DFT results

Crystal, Space group, Functional, Result
TaMo₂B₄, "Immm, orthorhombic", r2SCAN, C_abs/V of a small sphere in water (400–700 nm) 16 μm²/μm³; C_abs/V of a small sphere in water (700–1350 nm) 3.1 μm²/μm³
CaWON2, P1, HSE06, high-frequency dielectric constant ε∞ 7.82; refr. index 2.80; n_max − n_min 0.260; reflectivity below the band gap 0.224; electronic contribution to the polarizability 10.1 Å³ per formula unit
YMg₄Al₂, "Cmmm, orthorhombic", r2SCAN, C44 36.9 GPa; C55 46.8 GPa; C66 37.7 GPa
MgHgZnS₃, "P3m1, trigonal", LDA, CBM effective mass 0.12 m0